{"compound": "ScPtP", "space_group": "P21/m, No. 11", "method": "r²SCAN", "imaginary dielectric function ε_2 (interband only) at 3 eV": 18, "imaginary dielectric function ε_2 (interband only) at 5 eV": 9.2}